We ran r²SCAN on the In–Al complex (In_Hf–Al_Hf) in m-hafnium dioxide and found that its metastable trap level Et − Ev (−/2−) is 0.59 eV.

When the O–C complex (O_i–C_Si) in alpha-quartz silicon dioxide is calculated with r²SCAN, the metastable trap level Et − Ev (0/−) is 3.89 eV.

We ran r²SCAN on Ta on Hf's site next to Y on Hf's site in HfZrO4 [Pc] (an ordered alloy) (remark: some electrons of Ta_Hf–Y_Hf(-4) may be the host's own) and found that its metastable trap level Et − Ev (3−/4−) is 4.36 eV.

When an O interstitial (O_i) in alpha-aluminium oxide [R-3c] is calculated with HSE, the metastable trap level Et − Ev (0/−) is 4.68 eV, the metastable trap depth Ec − Et (0/−) is 3.42 eV, the metastable trap level Et − Ev (−/2−) is 3.84 eV and the metastable trap depth Ec − Et (−/2−) is 4.27 eV.

When the Y–F complex (Y_Hf–F_O) in zircon-type hafnium orthosilicate is calculated with r²SCAN (remark: the host may rearrange around F_O–Y_Hf(-2)), the metastable trap level Et − Ev (−/2−) is 4.27 eV.

When the H–Ta complex (H_i–Ta_Zr) in baddeleyite (zirconium oxide) is calculated with r²SCAN, the metastable trap level Et − Ev (2+/+) is 3.69 eV and the metastable trap level Et − Ev (+/0) is 2.20 eV.

We ran r²SCAN on the Si–Se complex (Si_Ga–Se_As) in cubic gallium(III) arsenide and found that its metastable trap level Et − Ev (2+/+) is 0.87 eV and its metastable trap level Et − Ev (+/0) is 0.87 eV.

We ran r²SCAN on the vacancy–Ca complex (V_Y–Ca_Y) in bixbyite yttrium(III) oxide (remark: the host may rearrange around Ca_Y–v_Y(-1)) and found that its metastable trap level Et − Ev (−/2−) is 1.40 eV.

When the F–Ca complex (F_N–Ca_Ga) in hexagonal gallium(III) nitride is calculated with HSE, the metastable trap level Et − Ev (0/−) is 2.93 eV and the metastable trap depth Ec − Et (0/−) is 0.27 eV.

We ran PBE0 on the Sc–C complex (Sc_Al–C_N) in w-aluminum nitride and found that its metastable trap level Et − Ev (+/0) is 0.87 eV.